At the r2SCAN+U level, CeHfF7 [P21, monoclinic] shows a magnetisation of 0.076 T.
According to DFT (r2SCAN), Y2CrZnC [P4/mmm, tetragonal] has a magnetisation of 0.29 T and a spin polarisation at Fermi level of 3 %.
At the r2SCAN+U+rVV10 level, Cs3Ti2Br9 [Cmc21, orthorhombic] shows a magnetisation of 0.050 T.
According to r2SCAN+rVV10, Ce4O4I3Br [P4mm, tetragonal] has a magnetisation of 0.16 T.
At the r2SCAN+U+rVV10 level, Cu2AuF8 [C2/m, monoclinic] shows a magnetisation of 0.082 T and a spin polarisation at Fermi level of 100 %.
At the r2SCAN+U level, La4Co3MnO12 [P-1, triclinic] shows a magnetisation of 0.50 T.
According to r2SCAN+rVV10, PbInPuCl6 [P-31c, trigonal] has a magnetisation of 0.20 T.
At the r2SCAN+rVV10 level, TlAgUS3 [Cmcm, orthorhombic] shows a magnetisation of 0.16 T.